DFT results

formula; symmetry; case; theory; result
Ti3GeO8; C222; -; r2SCAN meta-GGA; "44 component of the elastic stiffness tensor in Voigt notation 56.4 GPa; 55 component of the elastic stiffness tensor in Voigt notation 112 GPa; 66 component of the elastic stiffness tensor in Voigt notation 57.4 GPa"
calcium borohydride; P4_2/m; -; r2SCAN meta-GGA; formation energy per atom -0.4 eV per atom
CaBiRuO6; P-31c; T = 300 K; r2SCAN meta-GGA; "a-axis phonon thermal conductivity κph 6.4 W/m-K; κL,b 6.4 W/m-K; κ_lat (c axis) 2.9 W/m-K"
LiGdAuAl; F-43m; -; r2SCAN meta-GGA; average gadolinium spin moment with its induced spin polarisation included 7.07 Bohr magnetons